First-principles data

Within r2SCAN+rVV10, ε-GaSe(0001) on top of monoclinic PbTi3O7(001) is found to have a work per unit area to separate the interface into two free surfaces of 0.451 J m⁻², a shortest film–substrate distance of 2.92 Å and an interface dipole Δ of -0.682 eV.